Computed values

We ran r²SCAN on BaO6RhSb (space group #149) (temp. 300 K) and found that its median heat-carrier MFP is 19 nm, its median speed of heat-carrying phonons is 2.5 km/s and its κ-weighted median phonon relaxation time is 9.4 ps.
We ran r2SCAN+U on Ca2NiO6Te (space group #14) and found that its Pugh's ductility index (B/G) is 2.05, its vl is 6.93 km/s, its vt is 3.77 km/s, its vm is 4.20 km/s, its TD is 553 K and its κ_min is 1.6 W m-1 K-1.